[r2SCAN+rVV10] GeTe in P3m1: interband onset = 1.42 eV, sunlight absorbed by an opaque piece = 63 %, daylight through a 10 nm film = 42 %, width of hyperbolic range = 0.00 eV, mean interband ε2 from 800 to 2500 nm = 0.37
[r²SCAN] PbO2 in Pnma: interband onset = 0.48 eV, sunlight absorbed by an opaque piece = 77 %, daylight through a 10 nm film = 67 %, width of hyperbolic range = 0.00 eV, mean interband ε2 from 800 to 2500 nm = 2.3